Compound & Space group & System & Method & Computed band-gap energy [eV] & lab value \\
\hline
Pa$_{3}$NpN$_{7}$ & Cmcm, No. 63 & - & HSE06 & 2.2 & - \\
zinc aluminate spinel & Fd$\bar{3}$m, No. 227 & - & HSE06 & 6.0 & - \\
Na$_{2}$IrH$_{7}$ & C2/c, No. 15 & - & HSE06 & 4.7 & - \\
Y$_{2}$ZnSb & Amm2, No. 38 & - & rSCAN & 0.0 & - \\
Ga3AlN2P2 & Cmm2 & - & MGGAC & 0.3 & - \\
ordered W$_{0.5}$Mo$_{0.5}$O$_{3}$ & R3m, No. 160 & at 6 GPa & r2SCAN & 2.2 & - \\
GaIn$_{3}$As$_{2}$BiSb & Cm, No. 8 & - & HSE06 & 0.0 & - \\
MgPtAl3 & Pnma & - & r2SCAN & 0.0 & - \\
Cs$_{2}$TiBr$_{4}$I$_{2}$ & C2/m, No. 12 & at the lattice parameters of Rb$_{2}$TiBr$_{4}$I$_{2}$ & SCAN & 1.4 & unstrained Cs2TiBr4I2 (phase not stated): band gap = 1.38 eV \\
NiAu$_{2}$GeO$_{4}$ & P2/m, No. 10 & - & HSE06 & 0.9 & - \\
dichromium nitride & P$\bar{3}$1m, No. 162 & - & HSE06 & 0.0 & band gap = 0 eV (metallic, no gap) \\
Ba$_{2}$MgAl$_{2}$ & C2/m, No. 12 & - & r2SCAN & 0.0 & - \\